Simulation summary

With AM05, we obtain for iron cyanamide (P-6m2) a net magnetic moment of 0.00 μB per formula unit.